Compound  Symmetry  Case  Theory  Remark  Result
CuRuO4  P21/c  -  r²SCAN  -  energy above hull (E_hull) 36 meV/atom; cohesion energy 4.44 eV per atom; density of states at the Fermi level 0.55 per eV per atom; bare electronic specific heat coefficient γ 7.80 mJ/(mol K²); density ρ 6.26 g/cm³
Mg4P6N12Te  I-43m, cubic  -  r²SCAN  -  vibrational entropy at 50 K 14 J/(mol K); vibrational entropy at 100 K 58 J/(mol K); vibrational entropy at 200 K 175 J/(mol K); vibrational entropy at 298 K 290 J/(mol K); vibrational entropy at 600 K 580 J/(mol K); vibrational entropy at 1000 K 842 J/(mol K)
TiFeCoSi  F-43m  +1.5% biaxial strain in the (001) plane, other dimensions held  PBEsol+DMFT  -  electronic specific-heat coefficient γ 24.540 mJ/(mol K²)
a-Si–As–Sb–Se (9 at.% Si, 44 at.% As, 17 at.% Sb and 30 at.% Se)  -  -  r²SCAN+rVV10  a learned potential made the glass  vibrational entropy at 300 K 4.73 k_B per atom; zero point energy E_ZP 29.0 meV/atom
Ga5RhSr  P4/mmm, tetragonal  -  r²SCAN  -  energy above hull (E_hull) 145 meV/atom; cohesion energy 3.47 eV per atom; density of states at the Fermi level 0.29 per eV per atom; bare electronic specific heat coefficient γ 4.76 mJ/(mol K²); density ρ 6.57 g/cm³
AlCu4Co2  C2/m, monoclinic  -3% biaxial strain in the (001) plane, other dimensions held  PBEsol+DMFT  -  electronic specific-heat coefficient γ 14.434 mJ/(mol K²)
La4Sr3O9  R3, rhombohedral  -  r²SCAN  -  vibrational entropy at 50 K 54 J/(mol K); vibrational entropy at 100 K 158 J/(mol K); vibrational entropy at 200 K 338 J/(mol K); vibrational entropy at 298 K 470 J/(mol K); vibrational entropy at 600 K 731 J/(mol K); vibrational entropy at 1000 K 931 J/(mol K)
AgBa2Se3  Cmcm, orthorhombic  -  r²SCAN+rVV10  -  energy above hull (E_hull) 119 meV/atom; cohesion energy 4.15 eV per atom; density of states at the Fermi level 0.62 per eV per atom; bare electronic specific heat coefficient γ 8.76 mJ/(mol K²); density ρ 5.55 g/cm³
Zn3AgY3  C2/m, monoclinic  -  r²SCAN  -  energy above hull (E_hull) 68 meV/atom; cohesion energy 3.14 eV per atom; density of states at the Fermi level 0.81 per eV per atom; bare electronic specific heat coefficient γ 13.37 mJ/(mol K²); density ρ 6.00 g/cm³
Ti2SbS  R3m  -  PBEsol+DMFT  -  electronic specific-heat coefficient γ 8.572 mJ/(mol K²)
TaHS2  R3m, rhombohedral  -  r²SCAN+rVV10, harmonic, at constant volume  -  harmonic heat capacity at 298 K by r2SCAN 68.4 J/(mol K)
Pt4Ce3  R-3, rhombohedral  -  r²SCAN  -  energy above hull (E_hull) 4 meV/atom; cohesion energy 6.13 eV per atom; density of states at the Fermi level 1.30 per eV per atom; bare electronic specific heat coefficient γ 21.49 mJ/(mol K²); density ρ 12.83 g/cm³; DFT+SOC formation energy -1.137 eV per atom
Fe2Ru4GaAl  P4/mmm  -  r²SCAN  -  energy above hull (E_hull) 0.0 meV/atom; cohesion energy 5.43 eV per atom; density of states at the Fermi level 0.62 per eV per atom; bare electronic specific heat coefficient γ 11.68 mJ/(mol K²); density ρ 9.68 g/cm³
AuRhTa2  Pmmm, orthorhombic  -  r²SCAN  -  energy above hull (E_hull) 60 meV/atom; cohesion energy 6.48 eV per atom; density of states at the Fermi level 0.63 per eV per atom; bare electronic specific heat coefficient γ 5.88 mJ/(mol K²); density ρ 16.81 g/cm³; DFT+SOC formation energy -0.310 eV per atom
vanthoffite (Na6MgS4O16)  -  -  r²SCAN  -  C_v(50 K) 100 J/(mol K); C_v(100 K) 235 J/(mol K); C_v(200 K) 381 J/(mol K); C_v(298 K) 462 J/(mol K); C_v(600 K) 589 J/(mol K); C_v(1000 K) 637 J/(mol K)
Ba6Sb2AsSe  P2_1/c, monoclinic  -  r²SCAN+rVV10  -  energy above hull (E_hull) 87 meV/atom; cohesion energy 3.89 eV per atom; density of states at the Fermi level 0.33 per eV per atom; bare electronic specific heat coefficient γ 7.8 mJ/(mol K²); density ρ 4.72 g/cm³; DFT+SOC formation energy -1.422 eV per atom
RhCa2B  C2/m, monoclinic  -  r²SCAN+rVV10  -  energy above hull (E_hull) 83 meV/atom; cohesion energy 4.48 eV per atom; density of states at the Fermi level 0.56 per eV per atom; bare electronic specific heat coefficient γ 5.28 mJ/(mol K²); density ρ 3.46 g/cm³